Calculated properties

CaYMg6 in P4/mmm by r²SCAN → cell volume (8 atoms) 200.6 Å³